Calculated properties

La₃YS₆ in P3m1 | DFT-r2SCAN | volume of the conventional unit cell 260.6 Å³ | number of atoms in the cell 10
InMoO₃ in P4/nmm | DFT-r2SCAN | volume of the conventional unit cell (Z = 2) 154.9 Å³
trigonal FeGa₂S₄ | DFT-r2SCAN | volume of the conventional unit cell 144.2 Å³ | number of atoms in the cell 7
Y2AsO in R-3m | DFT-r2SCAN | volume of the conventional unit cell (hexagonal axes, 12 atoms) 226.7 Å³
Zn3InAlO6 in R3m | MACE-MPA-0+D3(BJ) (machine-learned potential) | volume of the conventional unit cell (hexagonal axes, Z = 3) 400.6 Å³
Ge3SiC4 in Pm | GFN1-xTB (tight binding) (remark: doubtful: it relaxed to a cell whose proportions differ from the given one's by over 8%) | volume of the conventional unit cell 101.3 Å³ | number of formula units Z 1
Ba₂AlSiP in P2₁/m | r²SCAN+rVV10 | volume of the conventional unit cell (10 atoms) 321.5 Å³
ScAlF6 in Fm-3m | PET-MAD-S 1.6 (machine-learned potential) | volume of the conventional unit cell 445.9 Å³ | number of formula units Z 4
Yb2SbF7 in Cmcm | DFT-PBE | volume of the conventional unit cell (40 atoms) 594.8 Å³
pyrite-type NiP₂ | DFT-r2SCAN | volume of the conventional unit cell (Z = 4) 161.0 Å³
AlGaO₃ in Cm | DFT-PBEsol | volume of the conventional unit cell 200.1 Å³ | number of formula units Z 4
TaSiC₂ in R3m | DFT-PBE | volume of the conventional unit cell (hexagonal axes) 150.3 Å³ | number of atoms in the cell 12
MgZn₂BeTe₄ in I4̄ | DFT-r2SCAN | volume of the conventional unit cell 451.4 Å³ | number of formula units Z 2
C7H10F6O3 in P21 | r²SCAN+rVV10 | volume of the conventional unit cell (52 atoms) 468.5 Å³
Ba₄LiZn₃Ge₄ in I4̄2m | DFT-PBEsol | volume of the conventional unit cell 614.0 Å³ | number of atoms in the cell 24
Fe₆Ni₃Si₂Ge in Imm2 | DFT-HSE06 | volume of the conventional unit cell 277.5 Å³ | number of atoms in the cell 24